Computed values

According to r²SCAN + spin-orbit coupling, tetragonal Ti4Mn3Au (space group P4/mmm) has a total spin magnetisation (μ₀M_spin) of 0.16 T.